Within r²SCAN, TaNbMo8 (space group Cmmm) (+2% biaxial strain in the (001) plane) (remark: without LO-TO splitting) is found to have a top zone-centre optical mode of 260 1/cm. CrMnAl (space group I4mm) was studied in HSE, where its wavenumber of the lowest-lying optical phonon at the Brillouin zone centre (negative if imaginary) equals 255.5 1/cm. Cs3Au2Br (space group P4/mmm) was studied in r²SCAN shifted to the HSE06 gap, where its calculated offset of the absorption onset above the band gap equals 0.59 eV, its lowest photon energy with direct absorption coefficient α_dir ≥ 10 μm⁻¹ equals 2.81 eV, its α_direct at λ = 589 nm equals 0.00 per μm and its ideal PCE at 0.5 μm absorber thickness (direct transitions only) equals 7.7 %. Li7In2 (space group P-3m1) was studied in r²SCAN, where its ε_2^inter(0.5 eV) equals 44, its ε_2^inter(0.75 eV) equals 22, its ε_2^inter(1 eV) equals 23, its ε_2^inter(1.25 eV) equals 17, its ε_2^inter(1.5 eV) equals 8.7 and its ε_2^inter(2 eV) equals 3.4. La2MgPt3Si4 (space group P-4m2) was studied in r²SCAN, where its C11 equals 217 GPa, its C12 equals 71.0 GPa, its C13 equals 97.8 GPa, its C33 equals 200 GPa, its C44 equals 76.5 GPa and its C66 equals 51.2 GPa. Within r²SCAN, WPt3 (space group I4/mmm) is found to have an ε_2^inter(0.5 eV) of 43, an ε_2^inter(0.75 eV) of 34, an ε_2^inter(1 eV) of 41, an ε_2^inter(1.25 eV) of 33, an ε_2^inter(1.5 eV) of 29 and an ε_2^inter(2 eV) of 28. Within HSE, Mg2Lu3In (space group P-3m1) is found to have a calculated bandgap energy of 0.00 eV. Within HSE, BaSr2Cu3O6 (space group P4/mmm) is found to have a largest magnitude of the magnetisation integrated over one Cu-centred atomic sphere of 0.58 μB.